At the rVV10 level, CuAgTe4O10 (space group P-1) shows a lowest ω_opt(Γ) (< 0 if imaginary) of 58.94 1/cm.

According to r²SCAN, VCr3S6 (vanadium chromium sulfide) (space group R-3, no. 148) (remark: not the ground state) has an orientationally averaged effective hole mass (harmonic average) of 1.028 m₀, a Γ-point frequency of the computational cell's topmost phonon branch of 360.4 1/cm and a maximum site-projected spin moment of 2.933 μB.